Computed values

formula, method, interface energy [J/m²]
Sr in contact with AlSb(110), r2SCAN, -1.79
Ni in contact with CdTe(110), r2SCAN, 1.40
Ru on CdS(0001), r2SCAN, 1.05
Rh2P in contact with ZnO(000-1), r2SCAN, 1.44
Ag in contact with BAs(001), r2SCAN, 0.81
Ti5Si3 in contact with AlGaAs2(001), r2SCAN, 0.82
Nb in contact with ZnSe(001), r2SCAN, 0.32
Ti2Ga in contact with InGaP2(110), r2SCAN, -0.04
V5Si3 in contact with InAlP2(110), r2SCAN, 1.37
TaB in contact with β-Ga2O3(-201), r2SCAN, 0.63
"Hf3Si2 on Si(111), with segregated Y", r2SCAN, 0.50
ErPt2 on InGaP2(001), r2SCAN, 0.19
"BaSi in contact with Si(111), with interfacial La", r2SCAN, 0.02
TiSe in contact with AlGaN2(10-10), r2SCAN, 0.68
NiSi on CdS(000-1), r2SCAN, 1.35
PtSn2 on O-terminated diamond(110), r2SCAN, 1.43
Ni3Sn4 in contact with CdS(10-10), r2SCAN, 0.82
VB on Ge(001), r2SCAN, 2.37
CaAu5 on SiGe(110), r2SCAN, 0.37
ZrW2 on Si(001), r2SCAN, -0.07
K in contact with GaSb(110), r2SCAN, -0.63
Ta on CdSe(0001), r2SCAN, 0.12
ScAs in contact with H-terminated diamond(111), r2SCAN, 0.91
Mo in contact with Ga2AsSb(110), r2SCAN, 1.33